DFT results

InCdCsF$_{6}$ (Imma); r2SCAN; energy above the convex hull 26 meV per atom; cohesion energy 3.82 eV atom⁻¹; density ρ 4.53 g/cm³